Calculated properties

r2SCAN gives RuCrBaP<sub>2</sub> (space group I-4m2) a cell volume of 200.7 Å³ and a number of formula units Z of 2.
r2SCAN+D3(BJ)-ATM+SOC predicts that GaSeCl (space group P2<sub>1</sub>/m) has a cell volume of 158.0 Å³ and a number of formula units Z of 2.
PBEsol gives Pd<sub>2</sub>Na (space group Fd-3m) a cell volume (24 atoms) of 417.9 Å³ and a volume per atom of 17.41 Å³.
r2SCAN+D3 predicts that tetragonal BiOI (space group P4/nmm) has a cell volume (6 atoms) of 147.8 Å³.
r2SCAN predicts that LuHSe (space group P-6m2) has a cell volume of 46.68 Å³ and a number of atoms in the cell of 3.
PBE predicts that Ga<sub>4</sub>Cu<sub>3</sub>Ba (space group P4/mmm) has a cell volume of 155.0 Å³ and a number of atoms in the cell of 8.
r2SCAN gives FeMn<sub>3</sub>Sr<sub>6</sub>O<sub>14</sub> (space group Amm2) a cell volume of 581.8 Å³ and a number of formula units Z of 2.
HSEsol predicts that Cu<sub>2</sub>BaS<sub>2</sub> (space group Pnma) has a cell volume of 375.0 Å³, a number of formula units Z of 4 and a volume per atom of 18.75 Å³.
PBEsol predicts that Ga<sub>2</sub>Ni<sub>2</sub>V (space group P-3m1) has a cell volume of 67.05 Å³, a number of atoms in the cell of 5 and a volume per atom of 13.41 Å³.
r2SCAN predicts that TaSn<sub>2</sub>MnO<sub>8</sub> (space group Imm2) has a cell volume (Z = 4) of 558.2 Å³.
PBEsol predicts that ordered Rb<sub>0.5</sub>Li<sub>0.5</sub>HO (space group Pm) has a cell volume (6 atoms) of 82.33 Å³.
PET-MAD-S 1.6+D3(BJ) (machine-learned potential) gives BiLi<sub>3</sub>S<sub>3</sub> (space group R3c) a cell volume (hexagonal axes, Z = 6) of 809.2 Å³ and a volume per atom of 19.27 Å³.
HISS+SOC gives ordered Cd<sub>0.75</sub>Hg<sub>0.25</sub>S<sub>0.5</sub>Te<sub>0.5</sub> (space group R3m) a cell volume (hexagonal axes) of 711.0 Å³ and a number of atoms in the cell of 24.
r2SCAN gives BaPdO3 (space group Pm-3m) a cell volume of 66.72 Å³ and a number of atoms in the cell of 5.
HSE06 predicts that Hg<sub>2</sub>CdTe<sub>3</sub> (space group Cmc2<sub>1</sub>) has a cell volume (24 atoms) of 849.7 Å³.
PBEsol gives GaKH (space group C2/m) a cell volume of 254.5 Å³ and a number of formula units Z of 4.
MACE-MPA-0 (machine-learned potential) gives PdPtGeSi (space group Pmn2<sub>1</sub>) a cell volume (8 atoms) of 126.3 Å³ and a volume per atom of 15.79 Å³.
SevenNet-0 (machine-learned potential) gives AgGe2AsP2 (space group Cc) a cell volume (Z = 4) of 547.0 Å³.
r2SCAN+rVV10 predicts that ordered Li<sub>2</sub>Sr<sub>0.5</sub>Ca<sub>0.5</sub>Si (space group R-3m) has a cell volume (hexagonal axes, 24 atoms) of 446.2 Å³.
r2SCAN+D4 predicts that CuAgSiSe3 (space group P21) has a cell volume (Z = 2) of 267.9 Å³.
r2SCAN predicts that In<sub>3</sub>Sr<sub>5</sub> (space group I4/mcm) has a cell volume (32 atoms) of 1272 Å³.
r2SCAN predicts that TmSmBC<sub>2</sub> (space group I4mm) has a cell volume (Z = 2) of 146.2 Å³ and a volume per atom of 14.62 Å³.
PBEsol predicts that Cu<sub>2</sub>Co<sub>8</sub>TaTi (space group R3m) has a cell volume (hexagonal axes) of 412.9 Å³ and a number of formula units Z of 3.
r2SCAN gives HgCuS<sub>2</sub> (space group I-42d) a cell volume (Z = 4) of 337.3 Å³ and a volume per atom of 21.08 Å³.
LDA+U gives SnHfMn<sub>2</sub>O<sub>6</sub> (space group R3) a cell volume (hexagonal axes) of 348.9 Å³, a number of formula units Z of 3 and a volume per atom of 11.63 Å³.
RPBE gives ordered Cd<sub>0.25</sub>Zn<sub>0.75</sub>Te (space group Cm) a cell volume of 514.9 Å³ and a number of atoms in the cell of 16.
r2SCAN+rVV10 gives Ac4Bi3Po (space group R-3m) a cell volume (hexagonal axes) of 967.0 Å³ and a number of atoms in the cell of 24.
MACE-MPA-0 (machine-learned potential) predicts that TiTa<sub>2</sub>C<sub>3</sub> (space group Immm) has a cell volume (Z = 2) of 130.1 Å³.
PBE predicts that AuCs<sub>2</sub>F<sub>4</sub> (space group I4/mmm) has a cell volume of 327.0 Å³ and a number of atoms in the cell of 14.
r2SCAN predicts that Ag<sub>3</sub>Sc<sub>2</sub> (space group I4/mmm) has a cell volume (Z = 2) of 191.4 Å³.
PBEsol predicts that MoTa (space group Amm2) has a cell volume (16 atoms) of 261.3 Å³ and a volume per atom of 16.33 Å³.
r2SCAN gives Zn<sub>3</sub>CaO<sub>4</sub> (space group Cm) a cell volume of 208.8 Å³ and a number of formula units Z of 2.